First-principles data

## RhAl6Ge2 [P-62m]
DFT (PBEsol) results
unit cell volume (Z = 1): 146.8 Å³

## W5Co [Cmmm]
hybrid DFT (HSE06) results
unit cell volume (12 atoms): 182.9 Å³
volume per atom: 15.24 Å³

## CsCl-type AuLi
PBE+D4 results
unit cell volume: 28.84 Å³
number of atoms in the cell: 2
volume per atom: 14.42 Å³

## LaZrIr [P4/nmm]
DFT (r2SCAN) results
unit cell volume: 149.2 Å³
number of atoms in the cell: 6
volume per atom: 24.86 Å³

## ordered KLiSe0.5Te0.5 [P4mm]
SevenNet-0 (machine-learned potential) results
unit cell volume: 165.9 Å³
number of atoms in the cell: 6
volume per atom: 27.65 Å³

## BaSrSi4 [C2221]
DFT (PBE) results
unit cell volume: 589.1 Å³
number of formula units Z: 4

## PtNi3GeSi3 [Pm]
DFT (PBEsol) results
unit cell volume (Z = 1): 103.6 Å³
volume per atom: 12.96 Å³

## C49 hafnium disilicide
DFT (r2SCAN) results
unit cell volume (Z = 4): 194.2 Å³

## CsGaH4 [F-43m]
DFT (r2SCAN) results
unit cell volume: 491.5 Å³
number of atoms in the cell: 24

## arsenic sulfoiodide [Pnma]
r²SCAN+D3(BJ) results
unit cell volume (Z = 4): 329.3 Å³
volume per atom: 27.44 Å³

## ordered ZnSe0.5Te0.25S0.25 [Fmm2]
DFT (r2SCAN) results
unit cell volume: 743.1 Å³
number of atoms in the cell: 32
volume per atom: 23.22 Å³

## C15 YFe2 [Fd-3m]
LAK results
unit cell volume: 440.2 Å³
number of formula units Z: 8
volume per atom: 18.34 Å³